DFT-r2SCAN run on SrYZn2 [P4/mmm] finished: zz component of the Zn electric-field-gradient tensor in its principal axis system = 3.96 ×10²¹ V/m², ηQ(Zn) = 0.72, size of the Zn NMR quadrupolar coupling CQ = 11.7 MHz, highest NQR transition frequency for Zn = 3.24 MHz
DFT-r2SCAN run on CrKO4Tl [Cmcm] finished: zz component of the K electric-field-gradient tensor in its principal axis system = -1.60 ×10²¹ V/m², ηQ(K) = 0.77, size of the K NMR quadrupolar coupling CQ = 2.34 MHz, highest NQR transition frequency for K = 1.28 MHz, zz component of the Tl electric-field-gradient tensor in its principal axis system = -3.49 ×10²¹ V/m², ηQ(Tl) = 0.03
DFT-r2SCAN run on F8Rb2Xe [Imm2] finished: zz component of the Rb electric-field-gradient tensor in its principal axis system = -6.48 ×10²¹ V/m², ηQ(Rb) = 0.55, size of the Rb NMR quadrupolar coupling CQ = 20.9 MHz, highest NQR transition frequency for Rb = 11.0 MHz, zz component of the Xe electric-field-gradient tensor in its principal axis system = -4.99 ×10²¹ V/m², ηQ(Xe) = 0.71
DFT-r2SCAN run on YAu3Ga [Pnma] finished: zz component of the Y electric-field-gradient tensor in its principal axis system = -6.96 ×10²¹ V/m², ηQ(Y) = 0.68, zz component of the Ga electric-field-gradient tensor in its principal axis system = 5.94 ×10²¹ V/m², ηQ(Ga) = 0.94, size of the Ga NMR quadrupolar coupling CQ = 24.6 MHz, highest NQR transition frequency for Ga = 14.0 MHz
DFT-r2SCAN run on Au6PdTi2 [C2/m] finished: zz component of the Ti electric-field-gradient tensor in its principal axis system = 1.08 ×10²¹ V/m², ηQ(Ti) = 0.87, size of the Ti NMR quadrupolar coupling CQ = 6.45 MHz, highest NQR transition frequency for Ti = 1.27 MHz, zz component of the Pd electric-field-gradient tensor in its principal axis system = -6.73 ×10²¹ V/m², ηQ(Pd) = 0.21
r2SCAN+rVV10 run on SrB2Se4 [R-3] finished: zz component of the B electric-field-gradient tensor in its principal axis system = 2.34 ×10²¹ V/m², ηQ(B) = 0.20, size of the B NMR quadrupolar coupling CQ = 2.30 MHz, highest NQR transition frequency for B = 1.16 MHz
DFT-r2SCAN run on Mo3O12Rb2Th [C2/c] finished: zz component of the Rb electric-field-gradient tensor in its principal axis system = 3.15 ×10²¹ V/m², ηQ(Rb) = 0.75, size of the Rb NMR quadrupolar coupling CQ = 10.2 MHz, highest NQR transition frequency for Rb = 5.54 MHz, zz component of the Th electric-field-gradient tensor in its principal axis system = 16.1 ×10²¹ V/m², ηQ(Th) = 0.97
r2SCAN+U run on Sr2ScWO6 [P21/c] finished: zz component of the Sr electric-field-gradient tensor in its principal axis system = -3.97 ×10²¹ V/m², ηQ(Sr) = 0.72, size of the Sr NMR quadrupolar coupling CQ = 29.3 MHz, highest NQR transition frequency for Sr = 4.67 MHz, zz component of the Sc electric-field-gradient tensor in its principal axis system = 2.75 ×10²¹ V/m², ηQ(Sc) = 0.41
DFT-r2SCAN run on FeSi2Zr6 [P-62m] finished: zz component of the Fe electric-field-gradient tensor in its principal axis system = 2.81 ×10²¹ V/m², ηQ(Fe) = 0.00, zz component of the Si electric-field-gradient tensor in its principal axis system = 1.82 ×10²¹ V/m², ηQ(Si) = 0.00
r2SCAN+rVV10 run on C13H6F5NO2 [P-1] finished: zz component of the N electric-field-gradient tensor in its principal axis system = -7.04 ×10²¹ V/m², ηQ(N) = 0.30, size of the N NMR quadrupolar coupling CQ = 3.48 MHz, highest NQR transition frequency for N = 2.87 MHz
DFT-r2SCAN run on Zr6SnSb [Amm2] finished: zz component of the Sn electric-field-gradient tensor in its principal axis system = 1.97 ×10²¹ V/m², ηQ(Sn) = 0.52, zz component of the Sb electric-field-gradient tensor in its principal axis system = 3.42 ×10²¹ V/m², ηQ(Sb) = 0.15, size of the Sb NMR quadrupolar coupling CQ = 44.9 MHz, highest NQR transition frequency for Sb = 13.4 MHz
DFT-r2SCAN run on CGeNb3 [Cmcm] finished: zz component of the Ge electric-field-gradient tensor in its principal axis system = -2.16 ×10²¹ V/m², ηQ(Ge) = 0.71, size of the Ge NMR quadrupolar coupling CQ = 10.3 MHz, highest NQR transition frequency for Ge = 1.64 MHz, zz component of the C electric-field-gradient tensor in its principal axis system = -0.84 ×10²¹ V/m², ηQ(C) = 0.56
DFT-r2SCAN run on Cd2RhSr [Cmcm] finished: zz component of the Cd electric-field-gradient tensor in its principal axis system = 6.56 ×10²¹ V/m², ηQ(Cd) = 0.45
r2SCAN+U run on GeMnO5Sn [C2/c] finished: zz component of the Ge electric-field-gradient tensor in its principal axis system = -3.43 ×10²¹ V/m², ηQ(Ge) = 0.62, size of the Ge NMR quadrupolar coupling CQ = 16.2 MHz, highest NQR transition frequency for Ge = 2.62 MHz
r2SCAN+U run on Br6NpSn [P-31c] finished: zz component of the Sn electric-field-gradient tensor in its principal axis system = -0.099 ×10²¹ V/m², ηQ(Sn) = 0.00, zz component of the Br electric-field-gradient tensor in its principal axis system = 18.4 ×10²¹ V/m², ηQ(Br) = 0.47, size of the Br NMR quadrupolar coupling CQ = 137 MHz, highest NQR transition frequency for Br = 71.1 MHz
r2SCAN+rVV10 run on Bi2HfS5 [Cmcm] finished: zz component of the Bi electric-field-gradient tensor in its principal axis system = -20.1 ×10²¹ V/m², ηQ(Bi) = 0.83, size of the Bi NMR quadrupolar coupling CQ = 206 MHz, highest NQR transition frequency for Bi = 32.3 MHz, zz component of the Hf electric-field-gradient tensor in its principal axis system = 17.4 ×10²¹ V/m², ηQ(Hf) = 0.65